C14H13AgF6N5P (P-1) was studied in r2SCAN+rVV10, where its elastic constant C24 equals 0.4 GPa, its elastic constant C25 equals 1.4 GPa, its elastic constant C26 equals 2.2 GPa, its elastic constant C34 equals -1.9 GPa, its elastic constant C35 equals 13.4 GPa and its elastic constant C36 equals 2.8 GPa.
The (10-10) surface plane of hafnium nitride (P63/mmc) (5.4 Å thick layer) was studied in PET-OMat-S (machine-learned potential), where its surface energy γ equals 1.46 J m-2.
Ag3AsS3 (C2/c) was studied in r2SCAN shifted to the HSE06 gap, where its RI (λ = 589 nm, ⊥ ab plane) equals 2.75, its real part of the refractive index for E ∥ a at 589 nm equals 2.94 and its refractive index at 589 nm for light polarized along b equals 2.98. As measured, Ag3AsS3 (proustite, R3c) has a refractive index of 3.019 (in the basal plane).
A neutral missing Y atom in Gd3 O6 Y1 (R-3) (at the Y-rich extreme) was studied in r2SCAN, where its E_form equals 13.57 eV.
In1 S8 Zr4 (R-3m) was studied in r2SCAN, where its mass density equals 3.53 g cm⁻³, its signed distance to the hull of all other phases (positive above) equals 3 meV atom⁻¹, its cohesive energy equals 5.41 eV atom⁻¹ and its density of states at the Fermi level equals 0.36 per eV per atom.
The (001) surface of YMg10Ag2 (Fmmm) (ending in half a plane of Mg over 2 Mg and 2 Mg) was studied in r2SCAN, where its mean of the two principal surface stresses (tension positive) equals 0.1 N/m.
Within DD-r2SCANH, B2PAs (P-4m2) (+1.5% biaxial strain in the (100) plane) is found to have a theoretical VBM–CBM gap of 1.74 eV.
GdWC2 (Pnma) was studied in the RPA on formation and cohesion (on r2SCAN's orbitals), where its energy of formation from the elements within the RPA equals -0.33 eV atom⁻¹.
Within r2SCAN, Ga1 Sn1 Sr1 Zn2 (I4mm) is found to have an elastic constant C11 of 104 GPa, an elastic constant C12 of 27.6 GPa, an elastic constant C13 of 33.3 GPa, an elastic constant C33 of 108 GPa, an elastic constant C44 of 29.8 GPa and an elastic constant C66 of 29.7 GPa.
Within r2SCAN, Fe replacing Al (next to 2 As and 2 P) in Al2 As3 In6 P5 (P1) (1 out of 4) is found to have a substitutional energy of 1.95 eV.
weberite-type Na2NiGaF7 was studied in HSE06, where its theoretical VBM–CBM gap equals 5.91 eV.
Cr1 La1 Si2 (Cmcm) was studied in r2SCAN + SOC, where its magnetocrystalline anisotropy constant equals 0.10 MJ/m³ and its magnetocrystalline energy equals 0.052 meV per magnetic atom.
titanium(III) oxide (Immm) was studied in r2SCAN+U, where its formation energy equals -3.15 eV atom⁻¹. As measured, Ti2O3 (R-3c) has a formation enthalpy of -1535.5 kJ/mol (298 K).
Within r2SCAN, Ir2 Pt4 V5 (Pbam) is found to have a shortest V–Ir bond length of 2.49 angstrom, a shortest V–Pt bond length of 2.67 angstrom and a first-neighbor distance r(Pt–Pt) of 2.74 angstrom.
Within r2SCAN+rVV10, Fr2 Pd1 Po2 (Immm) is found to have a ΔE_hull of 0.0 meV atom⁻¹, a mass density of 7.72 g cm⁻³ and a formation enthalpy with spin-orbit coupling of -0.705 eV atom⁻¹.
Within r2SCAN+rVV10, MOF-76 (C9H3DyO6) is found to have a c-axis hole mass m_h,c of 11 m0.
B3 Ba4 N6 Na1 (Im-3m) was studied in r2SCAN, where its energy separation ΔE to the next valence band equals 0.00 eV.
Conduction electrons in Au2 Ca1 O4 (I41/a) was studied in HSE06 + SOC, where its peak relaxation-time-normalized power factor at 300 K equals 6.9 ×10¹⁰ W/(m K² s), its peak relaxation-time-normalized power factor at 600 K equals 15 ×10¹⁰ W/(m K² s) and its peak relaxation-time-normalized power factor at 900 K equals 20 ×10¹⁰ W/(m K² s).
Within HSE06, Ba4 Se3 Te1 (Pmmm) is found to have a theoretical VBM–CBM gap of 2.55 eV.
Fe1 Pt4 (I4/m) was studied in PBEsol (remark: without LO-TO splitting), where its highest optical phonon frequency at Γ equals 187 1/cm.
Within r2SCAN, Ag2 O7 P2 (C2/m) is found to have a theoretical direct band gap of 0.72 eV.
F10 Mn1 Sr4 (I4/m) was studied in r2SCAN+U, where its onset of opposite-spin states below the top of the valence band equals 1.49 eV and its width of the fully spin-polarized energy window above the CBM equals 0.42 eV.
Hg1 S2 W1 (P-6m2) (compare: mixture) was studied in RPBE against the same mixture relaxed again, where its ΔE_RPBE vs. competing-phase mixture equals 61 meV atom⁻¹.
Co4 Cr1 Hf1 (F-43m) was studied in r2SCAN, where its principal EFG component V_zz at the Hf site equals 0.00 ×10²¹ V/m², its principal EFG component V_zz at the Cr site equals 0.00 ×10²¹ V/m², its principal EFG component V_zz at the Co site equals -1.83 ×10²¹ V/m², its cobalt electric field gradient (EFG) asymmetry parameter equals 0.00, its Co NQCC (absolute value) equals 18.6 MHz and its highest NQR transition frequency for Co equals 3.98 MHz.